Simulation summary

Crystal; Space group; Case; Theory; Remark; Result
BiAg3Y2Se6; C2/m; -; r²SCAN shifted to the HSE06 gap; -; "zero-frequency electronic refractive index 3.18; electronic part of the relative permittivity (εel) 10.1; 589 nm refractive index 3.87; Δn(λ → ∞) 0.161; birefringence (λ = 589 nm) 0.337; E_onset (direct absorption, α = 1/μm) 2.20 eV"
BaLaMn2O5; P4/mmm; -; r²SCAN+U; -; V/N 13.8 Å³ per atom
AuZnCuO4; Imma; -; r²SCAN+U; -; "E_hull 118 meV atom⁻¹; ρ 7.18 g/cm3; energy of formation including the spin-orbit interaction -0.720 eV/atom"
C11H11Cl2N3O3; P-1; -; r²SCAN+rVV10 shifted to the HSE06 gap; -; "zero-frequency electronic refractive index 1.81; electronic part of the relative permittivity (εel) 3.27; 589 nm refractive index 1.88; Δn(λ → ∞) 0.524; birefringence (λ = 589 nm) 0.633; Abbe no. 14"
Pt(001) on RuO2(110) (rutile structure); -; -; r²SCAN+rVV10; -; "work of separation W_sep 2.01 J/m²; work of adhesion (capped at twice the metal surface energy) 2.01 J/m²; equilibrium contact angle 101 deg; interfacial distance 1.55 Å"
La3Si6N11; P4bm; -; DD-r²SCANH with spin-orbit coupling; -; theoretical electronic band gap 4.91 eV
InNbTe2O8; Pca2_1; -; r2SCAN; signs depend on the cell's orientation; "r33^el -0.74 pm/V; r42^el -0.56 pm/V; r23^el -0.61 pm/V; r51^el -0.46 pm/V; r13^el -0.45 pm/V"
hexagonal Ti5Si3 (10-10)/cubic YN (100) junction; -; -; r²SCAN+rVV10; -; "minimum atom–atom distance between film and substrate 2.01 Å; interface dipole potential step ΔV 1.33 eV"
ScMoO4; Pbcn; (011) surface, ending in O over O and 2 O; r²SCAN+U; -; "height of occupied surface states above the valence-band maximum (VBM) 0.45 eV; average surface stress (fxx + fyy)/2 (positive in tension) -0.6 N/m"
tantalum tetrafluoride; I4/mmm; -2% biaxial strain parallel to (001); LDA; -; lowest zone-center optical phonon frequency (negative if imaginary) 124.2 cm^-1
NbTi5O12; C2/m; -; r2SCAN; -; "net magnetization 0.057 T; spin polarization of the density of states at the Fermi level 75 %"
B1 neptunium monosulfide; -; -; PBEsol; -; "electronic DOS in a window of about ±0.2 eV centered on the Fermi energy 3.019 states/eV per atom; average Fermi velocity 1.137 10⁵ m/s; spin polarisation near the Fermi level 78.78 %; isotropic shear modulus μ (Hill approximation) 54.47 GPa; E_Hill 139.4 GPa; c11 305.9 GPa"